{"formula": "pseudobrookite ferric titanate", "xc": "HSE06", "calculated band gap [eV]": 3.56, "observed": "band gap = 2.3 eV (pseudobrookite)"}